Calculated properties

TaSn₂S₄Se₂ [#164] by HISS -> mean density of states in a window of roughly ±0.4 eV centred on EF 0.183 states/eV per atom
Ba₃Ge₆O₉N₄ [#143] by r²SCAN -> barium phonon band centre 89 cm-1, germanium phonon band centre 293 cm-1, oxygen phonon band centre 425 cm-1, nitrogen phonon band centre 610 cm-1
GaAlTeS [P3m1] by r2SCAN+rVV10 -> in-plane (ab) electron effective mass 0.47 mₑ, electron effective mass along c 0.79 mₑ
sodium chromium neptunium sulfide (Na₃CrNp₃S₈) [#166] by r²SCAN -> μ_0M_s 0.46 T, spin polarization at the Fermi level 100 %
Nb₂AlC MAX phase [#194] by optB86b-vdW -> elastic stiffness c33 300 GPa, elastic stiffness c44 143 GPa, elastic stiffness c66 111 GPa
DyCuGe [P63mc] by r²SCAN -> ratio of absorption cross-section to particle volume for a small sphere suspended in water at wavelengths of 400 to 700 nm 18 μm²/μm³, ratio of absorption cross-section to particle volume for a small sphere suspended in water at wavelengths of 700 to 1350 nm 2.3 μm²/μm³
K₃As (10-10)/K₂PtCl₆ (111) by r2SCAN+rVV10 -> work per unit area to separate the interface into two free surfaces 1.77 J m⁻², shortest interfacial contact distance 2.92 Å, interfacial dipole -2.82 eV
TiPoO₄ [#4] by r2SCANh -> static dielectric constant ε0 35.1
barium gold copper arsenide (Ba₃Au₂Cu₂As₄) [#164] by HSE -> average volume per atom 25.6 A^3/atom
Sc₄RhPt₂Zn intermetallic [#166] by GGA-PBEsol -> formation energy -0.97 eV per atom
TiSnGeO₆ [#163], at 600 K by r²SCAN -> lattice thermal conductivity κL 7.1 W/m·K, monoisotopic lattice thermal conductivity 7.1 W/m·K, κ_lat (grain size 100 nm) 5.0 W/m·K, phonon thermal diffusivity 2.0 mm²/s, CV 3.61 MJ/(m³ K), mode-heat-capacity-weighted average anharmonic linewidth as a percentage of frequency 3.5
stannite Cu₂CdGeSe₄, -1.2% biaxial strain in the (001) plane by GGA-PBEsol -> lowest q = 0 optical phonon frequency ν_opt (minus sign if imaginary) 44.04 cm-1
C₂₄H₁₀F₁₀Hg [#2] by r2SCAN+rVV10 -> electron effective mass 6.30 mₑ
thorium vanadium nitride (ThVN₃) [#221] by r²SCAN -> rigidity modulus 130 GPa, Young modulus 335 GPa
Zr₄Sn₂CN [#164], 119Sn Mössbauer spectrum by r²SCAN -> Sn IS vs. CaSnO₃ or SnO₂ 2.04 mm/s, Sn quadrupole splitting 2.40 mm/s, Vzz(Sn) -28.9 ×10²¹ V/m², ηQ(Sn) 0.00
Fe₂Rh₄InGa intermetallic [#123] by PBEsol+SOC -> mean density of states in a window of roughly ±0.2 eV centred on EF 0.609 states/eV per atom, largest local magnetic moment (spin contribution) 3.142 μB, maximum magnitude of the site-projected orbital moment 0.073 μB
β-Au₂CuAl by r²SCAN -> Au-5d N(EF) per eV per Au atom 0.074, Cu-3d N(EF) per eV per Cu atom 0.093, Al-3p N(EF) per eV per Al atom 0.35
ruthenium palladium silicide (RuPdSi₂) [#225], on the lattice of RuPdGa2 by PBEsol+SOC -> mean density of states in a window of roughly ±0.2 eV centred on EF 0.945 states/eV per atom, average vF 3.689 10⁵ m/s
NbSn2 on ZnO(000-1) by r²SCAN -> γ_int -0.55 J m⁻²
silver manganese fluoride (Ag₃MnF₇), (010) film, about 11 Å thick (on the ordered crystal's own axes) by r²SCAN -> CBM depth below vacuum 4.85 eV
Be2Ge2AsP3 [C2], Yb on Ge's site, in the growth that favours it most by r2SCAN with HSE06 band edges (remark: further charges may be stable) -> defect formation energy with EF halfway between the VBM and CBM 2.39 eV
BaGe₂O₂N₂ [#60] by r²SCAN -> Ba 5p orbital occupancy per atom 5.9, occupied Ba 5p band center relative to the valence band maximum -10.95 eV, Ge 4s orbital occupancy per atom 0.7, occupied Ge 4s band center relative to the valence band maximum -8.02 eV, Ge 4p orbital occupancy per atom 1.1, occupied Ge 4p band center relative to the valence band maximum -3.74 eV
RuSbS [P21/c] by the RPA on a reaction (on r2SCAN's orbitals) -> −ΔE_RPA for O₂ uptake 3.97 eV per molecule
Ge₃As₂Te₆ [#160] by r2SCAN+rVV10 -> ε1 at 633 nm -16, imaginary dielectric function ε2(633 nm) 48